Computed values

- orthorhombic CdBe3Te4 in Pmn2_1, No. 31: HSE06 hybrid DFT cell volume V 401.3 Å³, number of formula units Z 2
- orthorhombic Ni2GeSi in Pmc2_1, No. 26: DFT (PBE) unit cell volume (8 atoms) 103.9 Å³
- cubic Nb6AlGa in Pm-3, No. 200: PET-OMAD-S (machine-learned potential) unit-cell volume (8 atoms) 135.3 Å³, volume per atom 16.91 Å³
- monoclinic MgCd2Se2S in P2_1, No. 4: DFT-LDA cell volume V 308.6 Å³, number of formula units Z 2
- CuPt-ordered In2AsP in R3m: r2SCAN+rVV10 volume of the conventional unit cell (hexagonal axes) 321.2 Å³, number of atoms in the cell 12, volume per atom 26.77 Å³
- tetragonal ZrInAl2 in P4/mmm, No. 123: HSE06 hybrid DFT unit cell volume (4 atoms) 75.07 Å³
- cubic Ag4I3Cl in Pm-3m, No. 221: r2SCAN+rVV10 unit cell volume 210.6 Å³, number of atoms in the cell 8
- CdGaSbTe in R3m: r2SCAN+rVV10 cell volume (hexagonal axes, Z = 3) 376.0 Å³
- tetragonal YAg2 in I4/mmm, No. 139: r2SCAN meta-GGA unit-cell volume (Z = 2) 127.4 Å³
- monoclinic InTaSe4 in P2/c, No. 13: HSE06 hybrid DFT unit-cell volume (Z = 2) 298.6 Å³, volume per atom 24.89 Å³
- rhombohedral Zn2Mg2SeTe3 in R3m, No. 160: HSE06 hybrid DFT cell volume V (hexagonal axes) 709.0 Å³, number of formula units Z 3
- Cd3Hg2ZnTe6 in P3m1: r2SCAN meta-GGA unit cell volume 411.2 Å³, number of atoms in the cell 12
- Pb in Fm-3m: DFT-LDA unit cell volume (4 atoms) 115.5 Å³, volume per atom 28.87 Å³
- Ga2PAs in P-4m2: GFN1-xTB (tight binding) cell volume V 185.7 Å³, number of formula units Z 2
- hexagonal Cu2InGaO4 in P-6m2, No. 187: r2SCAN+D3(BJ)-ATM unit cell volume (16 atoms) 194.8 Å³, volume per atom 12.18 Å³
- trigonal GeSi3O8 in P3m1, No. 156: rigid-ion Morse (force field) unit cell volume (12 atoms) 215.2 Å³
- monoclinic PbNiI4 in C2/m, No. 12: rev-vdW-DF2 volume of the unit cell 421.8 Å³, number of formula units Z 2, volume per atom 35.15 Å³
- tetragonal lanthanum gallium oxide in I4/mcm, No. 140: DFT (PBE) cell volume (20 atoms) 244.7 Å³
- cubic VRu3 in Pm-3m, No. 221: MACE-MPA-0 (machine-learned potential) unit cell volume (4 atoms) 55.18 Å³
- In2AlAs2Sb in P3m1: DFT (PBEsol) volume of the unit cell (Z = 1) 170.4 Å³
- Sn4GeSeTe4 in R3m: PET-OMAD-S (machine-learned potential) unit cell volume (hexagonal axes) 869.4 Å³, number of atoms in the cell 30, volume per atom 28.98 Å³
- triclinic Bi3Ta12NbO36 in P1, No. 1: r2SCAN meta-GGA unit cell volume 665.1 Å³, number of atoms in the cell 52
- tetragonal Sr2Ag3InAl4 in P-4m2, No. 115: r2SCAN meta-GGA conventional cell volume 225.7 Å³, number of formula units Z 1
- hexagonal Sc3TiMnP5 in P6_3/mmc, No. 194: r2SCAN+rVV10 unit cell volume (Z = 4) 693.6 Å³, volume per atom 17.34 Å³
- MgAg2 in Cmcm: PET-OMat-S (machine-learned potential) unit cell volume 218.2 Å³, number of atoms in the cell 12, volume per atom 18.18 Å³
- bixbyite In2O3 in Ia-3: DFT (PBEsol) volume of the conventional unit cell 1049 Å³, number of atoms in the cell 80
- monoclinic Sr2La3Sn4 in P2_1/c, No. 14: r2SCAN meta-GGA unit cell volume (18 atoms) 627.7 Å³
- orthorhombic Zr6MnAu in Cmmm, No. 65: MACE-MPA-0 (machine-learned potential) cell volume (16 atoms) 334.3 Å³
- D019 WIr3 in P6_3/mmc, No. 194: HSE06 hybrid DFT cell volume (8 atoms) 113.9 Å³
- orthorhombic SrCa2SSe2 in Immm, No. 71: vdW-DF-cx conventional cell volume 314.5 Å³, number of formula units Z 2
- triclinic MnVO3 in P1, No. 1: HSE06 hybrid DFT cell volume V (Z = 2) 102.9 Å³
- AgCu2Sn in Pmmn: DFT (PBEsol) conventional cell volume (Z = 2) 122.5 Å³